Task: estimate the r²SCAN result for Pt13B2 (P-1).
Answer: magnetic moment per formula unit 0.00 μB